DFT results

| Crystal | Symmetry | Method | Phonon contribution to the Helmholtz free energy (T = 50 K) [meV atom⁻¹] | Phonon contribution to the Helmholtz free energy (T = 100 K) [meV atom⁻¹] | Phonon contribution to the Helmholtz free energy (T = 200 K) [meV atom⁻¹] | Phonon contribution to the Helmholtz free energy (T = 298 K) [meV atom⁻¹] | Phonon contribution to the Helmholtz free energy (T = 600 K) [meV atom⁻¹] | Phonon contribution to the Helmholtz free energy (T = 1000 K) [meV atom⁻¹] |
|---|---|---|---|---|---|---|---|---|
| NaBOB | Cmcm | r²SCAN | 124 | 122 | 114 | 101 | 34 | -101 |